Simulation summary

compound, symmetry, theory, result
cubic BAs, -, DFT-r2SCAN, volume of the unit cell 109.4 Å³; number of atoms in the cell 8; volume per atom 13.68 Å³
tetragonal ThLi2Ge2, "P4/nmm, tetragonal", DFT-r2SCAN, unit cell volume 187.7 Å³; number of formula units Z 2